DD-RSH-CAM gives calcium oxide (CaO) a theoretical DD-RSH-CAM band gap of 7.06 eV. As measured, CaO (Fm-3m) has a band gap of 7.0 eV.